Computed values

CaZn$_{2}$Sb$_{2}$ [P$\bar{3}$m1, #164] / PET-MAD-S 1.6 (machine-learned potential) / cell volume: 127.3 Å³ / number of formula units Z: 1
GeNbTe$_{6}$ [C2/m, #12] / r2SCAN+rVV10 / volume of the unit cell: 935.4 Å³ / number of formula units Z: 4
Ni$_{2}$B [I4/mcm, #140] / DFT (r2SCAN) / volume of the conventional unit cell: 102.3 Å³ / number of formula units Z: 4
rhombohedral GeSe / DFT (LDA) / conventional cell volume (hexagonal axes): 128.4 Å³ / number of atoms in the cell: 6
NaTlMnBr$_{6}$ [P312, #149] / r2SCAN+U+rVV10 / volume of the conventional unit cell: 254.2 Å³ / number of formula units Z: 1 / volume per atom: 28.25 Å³
Sr$_{16}$Y$_{8}$Ta$_{7}$SbO$_{48}$ [I4/m, #87] / DFT (r2SCAN) / unit cell volume: 2261 Å³ / number of formula units Z: 2
Zr$_{6}$C [P$\bar{3}$1m, #162] / SOGGA / volume of the unit cell: 142.5 Å³ / number of atoms in the cell: 7
Sn$_{3}$AsSe$_{2}$ [I4/mmm, #139] / r2SCAN+rVV10 / cell volume V: 307.7 Å³ / number of atoms in the cell: 12